{"compound": "ordered Mg0.5Cd0.5Te", "space_group": "#115", "system": "point defect V_Mg", "method": "r2SCAN+rVV10 with HSE06 band edges", "remark": "further charges may be stable", "unpaired-spin count for q = +2": 0.00, "unpaired-spin count for q = -1": 1, "unpaired-spin count for q = -2": 0.00}
{"compound": "ε-Ag2V4O11", "space_group": "C2/m", "system": "N on O's site, site 4i at 0.32 0 0.36", "method": "r2SCAN with HSE06 band edges", "remark": "further charges may be stable", "unpaired-spin count for q = +2": 1, "unpaired-spin count for q = -1": 0.00}
{"compound": "Ge2P2S6", "space_group": "Pc", "system": "S vacancy, site 2a at 0.97 0.23 0.55", "method": "r2SCAN+rVV10 with HSE06 band edges", "remark": "further charges may be stable", "unpaired-spin count for q = +2": 0.00, "unpaired-spin count for q = +1": 1, "unpaired-spin count for q = 0": 0.00, "unpaired-spin count for q = -1": 1, "unpaired-spin count for q = -2": 0.00}
{"compound": "ordered Ga1.75Al0.25O3", "space_group": "#2", "system": "point defect Mg_Ga, site multiplicity 2, Wyckoff letter i, coordinates 0.28, 0.04, 0.04", "method": "r2SCAN with HSE06 band edges", "remark": "further charges may be stable", "unpaired-spin count for q = 0": 1, "unpaired-spin count for q = -1": 0.00}
{"compound": "Mg2CdS3", "space_group": "#43", "system": "point defect Li_Cd", "method": "r2SCAN with HSE06 band edges", "unpaired-spin count for q = +1": 0.00, "unpaired-spin count for q = 0": 1, "unpaired-spin count for q = -1": 0.00}
{"compound": "Ba4PtTi2O10", "space_group": "#64", "system": "point defect V_Pt", "method": "r2SCAN with HSE06 band edges", "remark": "further charges may be stable", "unpaired-spin count for q = +2": 0.00, "unpaired-spin count for q = 0": 0.00, "unpaired-spin count for q = -3": 1, "unpaired-spin count for q = -4": 0.00}
{"compound": "Ca2Mg(PO4)2·2H2O", "space_group": "#2", "system": "vanadium replacing magnesium", "method": "r2SCAN with HSE06 band edges", "unpaired-spin count for q = +3": 0.00, "unpaired-spin count for q = +2": 1, "unpaired-spin count for q = +1": 2, "unpaired-spin count for q = 0": 3}
{"compound": "Ba13Sn8Si6As22", "space_group": "#121", "system": "point defect C_As, Wyckoff position 8g (0.19, 0, 0.5)", "method": "r2SCAN+rVV10 with HSE06 band edges", "remark": "further charges may be stable", "unpaired-spin count for q = 0": 1, "unpaired-spin count for q = -1": 0.00}